First-principles data

formula & space group & case & functional & remark & result \\
\hline
Fe-Co-Ni compound Fe₉Co₂Ni & P4/mmm & - & PBEsol & - & elastic constant C44 142.6 GPa; Poisson's ratio (Hill average) 0.295; longitudinal speed of sound in a polycrystal 6.347 km/s; transverse speed of sound in a polycrystal 3.421 km/s; elastic Debye temperature 510.9 K \\
Rb2K3AuP2 & P63/mmc & - & r2SCAN+rVV10 & - & electron mass (in the ab plane) 0.38 m_e; electron mass (along c) 0.26 m_e \\
WTaPd4 & P4/mmm & - & PET-OMAD-S (machine-learned potential) & - & elastic constant C44 106.4 GPa; Poisson's ratio (Hill average) 0.325; longitudinal speed of sound in a polycrystal 4.809 km/s; transverse speed of sound in a polycrystal 2.450 km/s; elastic Debye temperature 330.5 K \\
(UO₂)₂(C₂O₄)(OH)₂·2H₂O & P1̄ & - & r2SCAN and r2SCAN+rVV10 & - & electronic permittivity 3.01; ionic permittivity 3.38; refractive index 1.73; birefringence 0.223; reflectance below the gap 0.072; electronic polarisability 24.0 Å³ per formula unit \\
zinc-blende boron nitride & - & Mn substitutional on B (Mn_B), on 1 of 27 sublattice sites & PBEsol+SOC & - & net spin moment of the cell 3.998 μB; largest orbital moment on one atom, in size 0.005 μB \\
Y₂In₅Ge (yttrium indium germanide) & Pmmm & - & r2SCAN & - & elastic constant (C44) 15.8 GPa; elastic constant (C55) 24.2 GPa; elastic constant (C66) 28.1 GPa \\
scandium thiophosphate & P1̄ & - & r2SCAN+rVV10 & - & mean electron effective mass 1.20 electron masses \\
Sr₆P₃N & R3̄ & - & HSE06 & - & electronic permittivity 5.72; refractive index 2.39; birefringence 0.020; reflectance below the gap 0.168; electronic polarisability 45.6 Å³ per formula unit \\
La-Ag-Ga-Al compound LaAgGa₂Al & I4̄m2 & - & PBEsol & without LO-TO splitting & highest zone-center phonon frequency 264 cm⁻¹ \\
magnesium telluride & R3̄m & - & r2SCAN+rVV10 & - & nearest neighbours (Mg–Te) 2.79 Å \\
Y₂SnTe₄ (yttrium tin telluride) & C2/m & - & HSE06 with spin–orbit coupling & - & undoped conductivity over relaxation time (best conducting, 600 K) 0.0039 ×10¹⁸ per Ω m s; undoped conductivity over relaxation time (best conducting, 900 K) 0.087 ×10¹⁸ per Ω m s; undoped conductivity over relaxation time (second, 600 K) 0.0032 ×10¹⁸ per Ω m s; undoped conductivity over relaxation time (second, 900 K) 0.078 ×10¹⁸ per Ω m s; undoped conductivity over relaxation time (third, 600 K) 0.0029 ×10¹⁸ per Ω m s; undoped conductivity over relaxation time (third, 900 K) 0.064 ×10¹⁸ per Ω m s \\
Cu₂ZrTe₃ (copper zirconium telluride) & C2/m & pressurized to 6 GPa & MACE-MPA-0 (machine-learned potential) & - & lowest optical phonon at the zone centre (negative if imaginary) 41.76 cm⁻¹ \\